Simulation summary

Calculations on Tb6IrSe5 (C2/m) with DFT (r2SCAN) (remark: 4f moments left out) yield a net magnetic moment of 0.00 μB/formula unit.
Calculations on Ge2Pd2Sr (I4/mmm, No. 139) with DFT (r2SCAN) yield a magnetic moment per formula unit of 0.00 μB.
With DFT (r2SCAN), we obtain for Ti5Ir6Al (Immm) a net moment of 0.00 μB/formula unit.
With r2SCAN+rVV10, we obtain for LiBiF4 (I41/a) a magnetic moment per formula unit of 0.00 μB.
Calculations on Co2InY2 (P4/mbm, No. 127) with HISS (remark: doubtful: it relaxed to a cell whose proportions differ from the given one's by over 8%) yield a total spin moment of 2.27 μB/formula unit.
Calculations on strontium monogermanide (Pnma, No. 62) with DFT (r2SCAN) yield a total magnetic moment of 0.00 μB/formula unit.
Calculations on HLiO8P2V (P2_1, No. 4) with r2SCAN+U yield a net magnetic moment of 1.00 μB/formula unit.
Calculations on Al2GeTi (P4_2/mmc, No. 131) with DFT (r2SCAN) yield a net magnetic moment of 0.00 μB/formula unit.
With r2SCAN+rVV10, we obtain for Ba2Pt3 (Cmce, No. 64) a magnetic moment of 0.00 μB/formula unit.
With r2SCAN+rVV10, we obtain for In2Te (P-3m1, No. 164) a net magnetic moment of 0.00 μB per formula unit.
With DFT (r2SCAN), we obtain for LaTl (P4/mmm) (remark: the magnetic order is undecided) a magnetic moment of 0.00 μB/formula unit.
Calculations on MgSe8Zn7 (F-43m, No. 216) with DFT (r2SCAN) yield a M_tot per f.u. of 0.00 μB.
With r2SCAN+U, we obtain for Li2Mn3O8Sb (C2/m, No. 12) a net magnetic moment of 4.00 μB/formula unit.
Calculations on Br6MnSc (C2/m, No. 12) with r2SCAN+U+rVV10 yield a magnetic moment per formula unit of 4.04 μB.
Calculations on Li2Sn(OH)6 (P21/c) with DFT (r2SCAN) yield a magnetic moment of 0.00 μB/formula unit.
With MS-PBEl, we obtain for FePt2Ga (P4/mmm) (remark: other calculations of this phase find no net moment) a total spin moment per formula unit of 3.17 μB.
Calculations on AuInMg2S4 (Cm, No. 8) with hybrid DFT (HSE06) yield a magnetic moment of 0.00 μB per formula unit.
With mTASK, we obtain for Al4FeNiRu2 (P4mm, No. 99) (remark: another spin order may be lower) a total magnetic moment of 2.50 μB/formula unit.
Calculations on RhAsO (P213) with DFT-PBE yield a net magnetic moment of 0.00 μB per formula unit.
With DFT-PBE, we obtain for Si3B4O12 (P1) a net moment of 0.00 μB/formula unit.
With r2SCAN+rVV10, we obtain for As5Ge2PtSc (P2_1/m, No. 11) a magnetic moment per formula unit of 0.00 μB.
With DFT (r2SCAN), we obtain for Au5BaSn2 (Immm, No. 71) a magnetic moment of 0.00 μB/formula unit.
With HSE06+D3, we obtain for F2H7InN2 (C2/m, No. 12) a total spin moment of 0.00 μB per formula unit.
With DFT (r2SCAN), we obtain for AlBaLa3MgO8 (Amm2, No. 38) a total magnetic moment of 0.00 μB/formula unit.